Computed values

| formula | space group | functional | result |
|---|---|---|---|
| Nb5Pb | Cmmm | r2SCAN+SOC | unit cell volume (12 atoms) 226.0 Å³; volume per atom 18.83 Å³ |
| OSr | P63/mmc | vdW-DF2 | unit cell volume 86.79 Å³; number of atoms in the cell 4 |